At the r2SCAN level, YP5O14 (space group C2/c, No. 15) shows an ε∞ of 2.56, a phonon contribution to the static permittivity of 3.25, a refractive index n of 1.60, a double refraction of 0.017, a R (below Eg) of 0.053 and an αel of 21.0 Å³ per formula unit.
At the r2SCAN and r2SCAN+rVV10 level, InSb3F18 (space group P-3c1) shows an ε∞ of 2.20, a phonon contribution to the static permittivity of 2.87, a refractive index n of 1.48, a double refraction of 0.000, a R (below Eg) of 0.038 and an αel of 20.0 Å³ per formula unit.
According to HSE06, Fe(SeO4)F (space group C2/c) has an ε∞ of 3.34, a refractive index n of 1.83, a double refraction of 0.111, a R (below Eg) of 0.086 and an αel of 9.42 Å³ per formula unit.
According to r2SCAN, elpasolite Cs2NaYF6 (space group Fm-3m, No. 225) has an ε∞ of 2.23, a phonon contribution to the static permittivity of 5.45, a refractive index n of 1.49, a double refraction of 0.000, a R (below Eg) of 0.039 and an αel of 12.8 Å³ per formula unit.